crystal & space group & theory & result \\
\hline
tetragonal intermetallic YAgCu & I4mm & DFT (PBEsol) & cell volume 112.7 Å³; number of atoms in the cell 6; volume per atom 18.78 Å³ \\
rhombohedral intermetallic Ni$_{2}$Cu$_{3}$Ga$_{8}$ & R-3m & DFT (r2SCAN) & unit cell volume (hexagonal axes, Z = 3) 567.1 Å³ \\
CaZn2GaAl & I-4m2 & DFT (r2SCAN) & volume of the unit cell (10 atoms) 187.7 Å³ \\
Mg2Pt5CuB2 & P4/mbm & DFT (r2SCAN) & unit cell volume 266.0 Å³; number of formula units Z 2 \\
HgF & I4/mmm & SevenNet-0+D3(BJ) (machine-learned potential) & cell volume 152.6 Å³; number of atoms in the cell 8; volume per atom 19.08 Å³ \\
rhombohedral Sn$_{6}$PbSi$_{3}$ (tin lead silicide) & R3m & DFT (LDA) & unit cell volume (hexagonal axes) 904.8 Å³; number of formula units Z 3; volume per atom 30.16 Å³ \\
rhombohedral Cr$_{2}$Si$_{9}$C$_{9}$P$_{4}$ & R3m & DFT (r2SCAN) & cell volume V (hexagonal axes) 812.9 Å³; number of formula units Z 3; volume per atom 11.29 Å³ \\
tetragonal intermetallic CaPdAl$_{6}$ & P4/mmm & DFT (r2SCAN) & unit cell volume (Z = 1) 154.4 Å³ \\
alpha-PbO2-type SnO$_{2}$ & - & HISS & unit cell volume (Z = 4) 138.6 Å³; volume per atom 11.55 Å³ \\
orthorhombic Ag$_{2}$SiSeTe$_{2}$ & Cmc2$_{1}$ & MACE-MPA-0 (machine-learned potential) & unit cell volume (Z = 4) 709.4 Å³ \\
trigonal YAgMo$_{2}$O$_{8}$ (yttrium silver molybdenum oxide) & P-3m1 & PET-MAD-S 1.6+D3(BJ) (machine-learned potential) & cell volume (Z = 1) 199.0 Å³; volume per atom 16.58 Å³ \\
GaAlAsSb & Pmm2 & DFT (PBEsol) & unit cell volume 103.2 Å³; number of atoms in the cell 4 \\